Computed values

| formula | space group | functional | remark | result |
|---|---|---|---|---|
| Au2Ga2SeS3 | C2 | r2SCAN | - | density-of-states mass of conduction electrons 0.25 m_0; electron effective density of states (Nc) at room temperature 3.2e+18 per cm³; gap to the next-higher conduction band 0.86 eV; valence-band hole effective mass 1.3 m_0; effective hole mass for density of states calculations 1.4 m_0; effective density of states in the valence band at room temperature 4.3e+19 per cm³ |
| In2O(TeO3)2 | C2/c | r2SCAN | - | CBM effective mass 1.30 m_0 |
| Ti₅Ge | P6̄2m | r2SCAN | - | bulk modulus 123 GPa |
| MnSrF₆ | P312 | PBEsol | - | enthalpy of formation -2.98 eV per atom |
| LaNa₂RbBr₆ | R3 | r2SCAN+rVV10 shifted to the HSE06 gap | - | long-wavelength index of refraction 1.69; high-frequency dielectric constant ε_∞ 2.86; index of refraction n for 589 nm light 1.72; long-wavelength birefringence 0.003; optical anisotropy Δn (589 nm) 0.003; Abbe coefficient 37 |
| MoZr₄ | I4/m | PBEsol | - | mean atomic volume 20.6 A^3/atom |
| AlGaTe₃ | Cc | r2SCAN and r2SCAN+rVV10 | - | frequency of the highest polar LO mode 363 cm^-1 |
| PtW₅ | Cmmm | PBEsol | without LO-TO splitting | top zone-centre optical mode 203 cm^-1 |
| RuZnLaSrO₆ | Pc | r2SCAN | - | net magnetization 0.00 Bohr magnetons per atom |
| Y₈Ge₃PS₄ | R3̄m | r2SCAN | - | g(E_F) 0.17 per eV per atom |
| HfBi₂SrO₆ | R3 | HSE06 | - | theoretical energy band gap 4.29 eV |
| InMoIr₂ | P4/mmm | r2SCAN | - | average interband ε₂ between 800 and 2500 nm 33 |